Computed values

HSE06 gives tetragonal CaSiAs2 in I-42d a volume of 24.2 Å³/atom.

LDA predicts that tetragonal CsK2BiO4 in I-42m (at 5 GPa) has a volume of 18.8 Å³/atom.

r²SCAN+D4 predicts that monoclinic BaSrCuAsO in Cm has a volume of 22.7 Å³/atom.

rev-vdW-DF2 gives YAlC in Cmcm a volume of 16.2 Å³/atom.

PBEsol gives tetragonal TaPt2Al3 in P4/mmm a volume of 15.0 Å³/atom.

r²SCAN+SOC gives monoclinic In2Cu in C2/c a volume of 20.3 Å³/atom.

SevenNet-0 (machine-learned potential) gives YSc2Al2N5 in R3m (-2% biaxial strain in the (0001) plane) a volume of 10.7 Å³/atom.

PBEsol predicts that triclinic SrVSbO6 in P1 has a volume of 13.9 Å³/atom.

r²SCAN predicts that rhombohedral MgAuAl4Ge2 in R-3m has a volume of 19.2 Å³/atom.

r²SCAN+U predicts that Ag7FeF12 in R-3 has a volume of 14.5 Å³/atom.

r²SCAN gives L21 Ru2VGe a volume of 13.4 Å³/atom.

PBEsol predicts that LiLu2NbO6 in R3 has a volume of 12.4 Å³/atom.